Calculated properties

Calculations on Ba2TmCu3O6 in P4/mmm, No. 123 with DFT (r2SCAN) yield a closest Cu–O contact distance of 1.80 Å, a closest Tm–O contact distance of 2.37 Å and a closest Ba–O contact distance of 2.76 Å. Calculations on SrGdAgS3 in C2/m, No. 12 with DFT (r2SCAN) yield a Weiss temperature θW of -10 K. With TM, we obtain for Pb2Cd3SnS6 in P3m1 a cell volume per atom of 22.6 Å³/atom. Calculations on Bi_S^0 (site 2 of 3) in a sheet of Bi5SbS3Te6 (30 atoms per supercell) with hybrid DFT (HSE06) (remark: doubtful: a missing or small moment may come from starting with too little spin, or none) yield a total spin moment per cell of 0.000 μB and a maximum atom-resolved spin moment of 0.000 μB. With DFT (r2SCAN), we obtain for Ta2VNi6Ga3 in Cmcm, No. 63 a net magnetic moment μ of 0.00 μB per atom. Calculations on CaNb2O4 in Pbcm, No. 57 with DFT (r2SCAN) yield a wavenumber of the most intense infrared band of 636 cm⁻¹, an integrated intensity of the strongest infrared absorption band of 613 km/mol, a total intensity of the IR-active modes of 3251 km/mol and a frequency of the highest polar LO mode of 716 cm⁻¹. Calculations on the (001) surface of BaPtAuAl5 in Imm2 (ending in half a plane of BaAl over 2 Al and Pt) with DFT (r2SCAN) yield a work function Φ of 3.14 eV. With DFT (PBEsol), we obtain for Sr2Lu2Cu2Se3S3 in Cm, No. 8 (under uniaxial strain of +1.5% in the [010] direction) a total energy per atom referenced to zero strain of 1.749 meV/atom and a stress along the uniaxial loading direction (positive for tension) of 1.725 GPa. Calculations on Ti2VB6 in P6/mmm, No. 191 with DFT (r2SCAN) yield a bulk modulus of 271 GPa. Calculations on K2SiAs2 in Ibam, No. 72 with HSE06, with r2SCAN's spin-orbit correction yield a calculated bandgap of the PV cell absorber of 1.70 eV. Calculations on O vacancy in Sr2ZnSi2O7 in P-421m (site 4e at 0.36 0.86 0.74) with r2SCAN with HSE06 band edges (remark: further charges may be stable) yield a luminescence band width at 300 K for capture of an electron by the defect with charge +1 of 0.77 eV. Calculations on ScZnSb2 in Cm, No. 8 with DFT (r2SCAN) yield a bulk modulus of 66 GPa.